DFT results

Ti8CoIr (space group P21/m, no. 11) | DFT (PBEsol) | unit cell volume: 302.4 Å³ | number of atoms in the cell: 20
Y3TaO7 (space group Cmcm, no. 63) | DFT (PBE) | unit cell volume (44 atoms): 590.5 Å³
Sn2TiS4Se2 (space group P3m1, no. 156) | PET-MAD-S 1.6+D3(BJ) (machine-learned potential) | unit cell volume: 204.5 Å³ | number of formula units Z: 1
Hf2Ni2AlAs (space group I-42d) | hybrid DFT (HSE06) | unit cell volume: 400.1 Å³ | number of formula units Z: 4
Pt5GeP (space group P4/mmm, no. 123) | DFT (r2SCAN) | unit cell volume (7 atoms): 107.2 Å³
Mn3CrS8 (space group R-3m, no. 166) | r2SCAN+rVV10 | unit cell volume (hexagonal axes, Z = 3): 657.7 Å³
LiSi2N3 (space group Cmc21, no. 36) | DFT (r2SCAN) | unit cell volume: 232.3 Å³ | number of formula units Z: 4
Ge11Si (space group Cm, no. 8) | DFT (PBEsol) | unit cell volume (24 atoms): 544.9 Å³ | volume per atom: 22.70 Å³
Au4In3Sb3 (space group P3m1, no. 156) | DFT (r2SCAN) | unit cell volume (10 atoms): 242.0 Å³
YAl2 (space group P6/mmm) | DFT (r2SCAN) | unit cell volume: 63.06 Å³ | number of formula units Z: 1
BaLaFeNbO6 (space group I-4, no. 82) | DFT (r2SCAN) | unit cell volume (20 atoms): 262.1 Å³ | volume per atom: 13.11 Å³
RuVO4 (space group P21/c, no. 14) | PET-OMat-S (machine-learned potential) | unit cell volume: 116.6 Å³ | number of formula units Z: 2